DFT results

DySF [P4/nmm], (001) surface | r2SCAN+rVV10 (remark: 4f levels left out) | surface ionization energy: 7.0 eV
WRe3CoIr3 [No. 187] | DFT-r2SCAN | largest atomic moment: 1.26 μB | magnetisation: 0.00 T | size of the spin polarisation at Fermi level: 0.00 % | lead of parallel spins over the best other order: -8 meV per magnetic atom
LaY2P3 [P-3m1] | DFT-r2SCAN | shear modulus: 56.9 GPa | Young's modulus: 139 GPa | Poisson ratio: 0.23 | density: 4.62 g/cm³ | hydrostatic bulk modulus: 84.5 GPa | universal anisotropy index: 0.42
CaN2 (calcium diazenide) [No. 139] | DFT-r2SCAN | rms displacement along one axis at 298 K (Ca): 0.095 Å | rms displacement along one axis at 298 K (N): 0.105 Å
In2USe3 [No. 12] | r2SCAN+rVV10 | volume: 29 Å³/atom
TbMnSi [No. 62] | r2SCAN, with independent particles | film's extinction coefficient k at 193 nm: 2.04 | film's refractive index n at 193 nm: 1.68 | thickness for an optical density of 3 at 193 nm: 53 nm
K2BaHgSb2 [Pmc21] | DFT-HSE06 | theoretical band gap: 0.3 eV
Hf6PdSb2 [No. 189] | DFT-r2SCAN | interband ε2 (3 eV): 14 | interband ε2 (5 eV): 11